Computed values

When a boron atom occupying a gallium lattice site in tetragonal RuGa3 (P42/mnm) (site 4c at 0 0.5 0, in the growth that favours it most) is calculated with r²SCAN with HSE06 band edges, the formation energy with the Fermi level at midgap is 1.49 eV.
We ran r²SCAN with HSE06 band edges on a carbon atom occupying an arsenic lattice site in cubic InAl3As4 (P-43m) (in the growth that favours it most) and found that its formation energy with the Fermi level at midgap is 1.31 eV.
When a strontium vacancy in orthorhombic Sr2LaGaO5 (Fmmm) (site 8f at 0.25 0.25 0.25, in the growth that favours it most) is calculated with r²SCAN with HSE06 band edges (remark: further charges may be stable), the formation energy with the Fermi level at midgap is -0.39 eV.
When interstitial lithium in triclinic Ba(PF6)F (P-1) (in the growth that favours it most) is calculated with r²SCAN with HSE06 band edges (remark: further charges may be stable), the formation energy with the Fermi level at midgap is 0.58 eV.